DFT results

PBEsol+DMFT run on Y₆NiGe₂ (P-62m) finished: electronic heat capacity coefficient = 27.729 mJ/(mol K²)
PBEsol+DMFT run on TaRu₂In (P4/mmm), (110) slab, slab thickness = 4.5 Å finished: electronic heat capacity coefficient = 12.140 mJ/(mol K²)